Calculated properties

Within r²SCAN, MnPtF₆ [R-3, #148] is found to have a site magnetic moment (max.) of 4.07 Bohr magnetons, a magnetisation μ0M of 0.00 T and an energy of the lowest non-ferromagnetic order relative to the ferromagnetic state of -14 meV per magnetic atom.